optB88-vdW gives trippkeite (CuAs2O4) a spin magnetic moment of Cu of 0.62 μB.